DFT results

Q: What does DFT-r2SCAN give for AsSc3 in Pnma?
A: The g(E_F) is 0.53 per eV per atom.